Computed values

Q: What does DFT (PBEsol) give for tetragonal PtZnC4N4 (P4_2/mcm, #132)?
A: The unit cell volume (Z = 2) is 385.8 Å³ and the volume per atom is 19.29 Å³.

Task: estimate the r2SCAN meta-GGA result for tetragonal Al4PAsSb2 (I-4, #82).
Answer: unit cell volume 404.2 Å³ and number of formula units Z 2

Q: What does DFT (PBEsol) give for In3Al2As2P3 (Imm2)?
A: The unit cell volume is 485.7 Å³ and the number of atoms in the cell is 20.

Task: estimate the r2SCAN meta-GGA result for BaSiO3 (P212121).
Answer: unit cell volume (20 atoms) 321.6 Å³

Q: What does r2SCAN+rVV10 give for hexagonal NbSbSe4 (P-6m2, #187)?
A: The unit cell volume is 146.8 Å³, the number of atoms in the cell is 6 and the volume per atom is 24.47 Å³.

Task: estimate the DFT (PBEsol) result for triclinic Si3GeN4O2 (P1, #1).
Answer: unit cell volume (10 atoms) 124.0 Å³

Q: What does DFT (PBEsol) give for orthorhombic HfTiSe4 (Cmmm, #65)?
A: The unit cell volume is 283.9 Å³, the number of formula units Z is 2 and the volume per atom is 23.66 Å³.

Q: What does r2SCAN meta-GGA give for tetragonal CrRuAl3 (I4mm, #107)?
A: The unit cell volume is 140.8 Å³, the number of atoms in the cell is 10 and the volume per atom is 14.08 Å³.

Task: estimate the r2SCAN meta-GGA result for orthorhombic Cu6ZnAl5 (Immm, #71).
Answer: unit cell volume (Z = 2) 307.4 Å³

Task: estimate the revPBE+D3 result for rutile CrO2.
Answer: unit cell volume (Z = 2) 57.12 Å³ and volume per atom 9.520 Å³

Q: What does PET-OMAD-S+D3(BJ) (machine-learned potential) give for rhombohedral Cs2KInCl6 (R-3, #148)?
A: The unit cell volume (hexagonal axes, 30 atoms) is 916.6 Å³.

Q: What does DFT (PBEsol) give for YLu5Ru4In2 (I4/mmm)?
A: The unit cell volume is 482.6 Å³, the number of formula units Z is 2 and the volume per atom is 20.11 Å³.

Q: What does r2SCAN+U give for FeF4 (C2/c)?
A: The unit cell volume is 995.2 Å³ and the number of formula units Z is 16.

Task: estimate the PET-OMAD-S (machine-learned potential) result for monoclinic LuWN3 (P2_1/m, #11).
Answer: unit cell volume 142.1 Å³ and number of formula units Z 2

Task: estimate the r2SCAN+rVV10+SOC result for In5Te6 (C2/m).
Answer: unit cell volume 670.3 Å³ and number of formula units Z 2

Q: What does HSE06 hybrid DFT give for orthorhombic LuCrO3?
A: The unit cell volume (20 atoms) is 212.4 Å³ and the volume per atom is 10.62 Å³.